First-principles data

## Na1 Sb1 Se2 [P3112], carriers: both
DFT-HSE06 results
effective mass m* of electrons along the axis of smallest mass from the HSE06 hybrid functional: 0.28 m₀
maximum eigenvalue of the electron effective mass tensor at the HSE06 level: 0.43 m₀
assured electron DOS mass mde calculated with the HSE06 hybrid functional: 0.58 m₀
electron complexity factor (HSE06): 3.2
assured HSE06 conduction-band complexity factor: 1.6
minimum vertical separation between the two lowest conduction bands near the CBM (HSE06): 0.03 eV